We ran PBE on tantalum phosphide (TaP) [P-6m2] and found that its conventional cell volume (2 atoms) is 31.74 Å³.
When Al2AuLa [C2/m] is calculated with PBEsol, the unit cell volume (8 atoms) is 175.4 Å³.